formula & symmetry & functional & result \\
\hline
CsHPo & Amm2 & PET-MAD-S 1.6 (machine-learned potential) & unit-cell volume (12 atoms) 450.5 Å³; volume per atom 37.54 Å³ \\
Cu2VTe2S2 & Cmm2 & SCAN+rVV10 & unit-cell volume (Z = 2) 328.4 Å³ \\
SnSi$_3$O$_8$ & P3 & SevenNet-l3i5 (machine-learned potential) & unit-cell volume 215.5 Å³; number of formula units Z 1; volume per atom 17.96 Å³ \\
Au$_8$Zn$_2$Sn & C2/m & PET-OMAD-S (machine-learned potential) & unit-cell volume 372.5 Å³; number of formula units Z 2 \\
MgPbP2 & I-42d & r2SCAN meta-GGA & unit-cell volume (16 atoms) 422.6 Å³ \\
CdMg$_4$O$_5$ & Cm & SevenNet-0 (machine-learned potential) & unit-cell volume 262.4 Å³; number of formula units Z 2 \\
WNb$_2$C$_2$Si & P6$_3$/mmc & PET-OMat-S (machine-learned potential) & unit-cell volume (Z = 2) 154.6 Å³ \\
Mn$_3$Ta$_2$O$_8$ & I4$_1$/a & r2SCAN+U & unit-cell volume 1249 Å³; number of formula units Z 8; volume per atom 12.01 Å³ \\
Pr$_2$MgSnO$_6$ & P4/mmm & DFT (PBEsol) & unit-cell volume (Z = 1) 123.7 Å³; volume per atom 12.37 Å³ \\
half-Heusler NaMgP & F-43m & AM05 & unit-cell volume 254.2 Å³; number of formula units Z 4 \\
YSc2In3N6 & Cm & PET-OMat-S+D3(BJ) (machine-learned potential) & unit-cell volume 300.4 Å³; number of atoms in the cell 24 \\
Zr$_4$Ta$_4$CuAu$_3$ & I4mm & MACE-MPA-0 (machine-learned potential) & unit-cell volume 457.5 Å³; number of formula units Z 2 \\
SmPdGe & Cmcm & DFT (PBEsol) & unit-cell volume (Z = 4) 249.5 Å³; volume per atom 20.79 Å³ \\
Mo$_3$P & Pm-3n & optB88-vdW & unit-cell volume (Z = 2) 116.5 Å³ \\
Mo$_2$CoB$_2$ & Immm & DFT (PBEsol) & unit-cell volume (10 atoms) 100.3 Å³ \\
Li$_2$BaSb$_2$ & I4/mmm & r2SCAN+rVV10 & unit-cell volume (10 atoms) 268.0 Å³ \\
NbMoIr$_2$ & P4/mmm & r2SCAN meta-GGA & unit-cell volume 61.04 Å³; number of formula units Z 1 \\
YAgAl$_4$Ge$_2$ & R-3m & r2SCAN meta-GGA & unit-cell volume (hexagonal axes, 24 atoms) 476.3 Å³ \\
Li$_2$Pt$_3$B & P4$_3$32 & B3LYP & unit-cell volume 325.4 Å³; number of formula units Z 4 \\
C$_6$H$_{12}$N$_4$O$_6$ & P2$_1$/c & r2SCAN+rVV10 & unit-cell volume (Z = 2) 511.3 Å³ \\
Po(NS)(NS$_2$)$_7$(AsF$_6$)$_8$ & Cm & rev-vdW-DF2 & unit-cell volume 2592 Å³; number of formula units Z 2; volume per atom 16.20 Å³ \\
La$_2$H$_5$ & P4/mmm & r2SCAN+rVV10 & unit-cell volume (Z = 1) 87.71 Å³ \\
D019 YMg$_3$ & - & PET-MAD-S 1.6 (machine-learned potential) & unit-cell volume 201.3 Å³; number of formula units Z 2; volume per atom 25.16 Å³ \\
KLaHf$_2$O$_6$ & Pmm2 & DFT (PBEsol) & unit-cell volume 136.9 Å³; number of formula units Z 1 \\